r²SCAN run on Ti3Nb2In3 in #71 finished: average net Bader charge per Ti atom = 0.88 e, average net Bader charge per Nb atom = 0.06 e, average net Bader charge per In atom = -0.92 e
r²SCAN run on ScPd6Si4 in P-6m2 finished: average net Bader charge per Sc atom = 1.64 e, average net Bader charge per Pd atom = -0.63 e, average net Bader charge per Si atom = 0.54 e
r²SCAN run on Ca4IrCu in #15 finished: average net Bader charge per Ca atom = 1.16 e, average net Bader charge per Ir atom = -2.44 e, average net Bader charge per Cu atom = -2.21 e
r²SCAN run on AgAuIn2 in Amm2 finished: average net Bader charge per Ag atom = -0.33 e, average net Bader charge per Au atom = -0.81 e, average net Bader charge per In atom = 0.57 e
r2SCAN+rVV10 run on FrP5 in #26 finished: average net Bader charge per Fr atom = 0.79 e, average net Bader charge per P atom = -0.16 e
r²SCAN run on NdNiP in #194 finished: average net Bader charge per Nd atom = 1.61 e, average net Bader charge per Ni atom = -0.39 e, average net Bader charge per P atom = -1.22 e
r²SCAN run on SrCoRuAs2 in #119 finished: average net Bader charge per Sr atom = 1.43 e, average net Bader charge per Co atom = 0.09 e, average net Bader charge per Ru atom = -0.24 e, average net Bader charge per As atom = -0.64 e
r²SCAN run on LaNiRuP2 in #119 finished: average net Bader charge per La atom = 1.51 e, average net Bader charge per Ni atom = 0.12 e, average net Bader charge per Ru atom = -0.15 e, average net Bader charge per P atom = -0.74 e